Simulation summary

compound, space group, case, functional, remark, result
orthorhombic silicon monoselenide (SiSe), "Pnma, no. 62", -, r2SCAN+D4, -, magnetic moment per atom 0.00 μ_B/atom
triclinic Bi4O5S, "P1, no. 1", -, r2SCAN+rVV10, -, magnetic moment per atom 0.00 μ_B/atom
triclinic C26H20MnN10O4S2, "P-1, no. 2", -, r2SCAN + spin-orbit coupling, -, spin-only saturation magnetization μ₀M_s 0.09 T
monoclinic C10H8O6Zn(111) surface, "C2/c, no. 15", "outermost layer H (out of HC2), subsurface H (out of H2C2), HC (out of ZnHCO3), H, H, HO, C, ZnO3 (out of ZnHCO3), HC2 (out of H2C2), 2 C (out of HC2) and HO2", r2SCAN+rVV10, -, "shift of the outer H atoms toward the vacuum, relative to the slab midplane -0.29 Å"
fluorite-type calcium fluoride, -, "Ni diffusing interstitially, q = 0", RPA+ on HSE06's orbitals, this method missed its lab check, migration barrier in all three dimensions 0.70 eV
Li3TbBi2, P-3m1, "(10-10) surface, 8.0 Å film", r2SCAN meta-GGA, -, surface energy 0.86 J/m2
LaNi4Ge, Cmmm, -, r2SCAN meta-GGA, -, shear elastic modulus 53.9 GPa; Young's modulus 144 GPa; lateral contraction ratio ν 0.33; density ρ 8.50 g/cm³; bulk modulus 142 GPa; universal anisotropic index 0.45
BaCaBe2(BO3)2F2, P-3c1, -, r2SCAN meta-GGA, -, electron effective mass for density of states calculations 0.58 m₀; CB effective density of states at 300 K 1.1e+19 cm^-3; energy offset of the second conduction band from the first 0.44 eV; mh 3.7 m₀; mh* (DOS) 8.9 m₀; effective valence band density of states (300 K) 6.7e+20 cm^-3
"LiPd(10-11) deposited on KO(110), fit 3", -, -, r2SCAN+rVV10, -, minimum interfacial distance 1.84 Å; interface dipole 2.71 eV
c-boron nitride, -, pair made of C on the B site and Mg on the B site, HSE06 hybrid DFT, -, trap level Et − Ev (0/1+) 0.12 eV; trap depth Ec − Et (0/1+) 5.68 eV; trap level Et − Ev (2-/0) 5.52 eV; trap depth Ec − Et (2-/0) 0.28 eV
FeIr, Pm-3m, -, r2SCAN meta-GGA, -, R(450 nm) 63 %; R(550 nm) 66 %; R(633 nm) 64 %; R(650 nm) 63 %
trigonal Mg3Cd3S2Te4, "P3m1, no. 156", -, DFT-LDA, doubtful: it includes the strain energy of another functional's geometry, E_f -0.71 eV per atom